First-principles data

PBEsol run on ZrNbC2 (R-3m) finished: unit-cell volume (hexagonal axes, Z = 3) = 141.0 Å³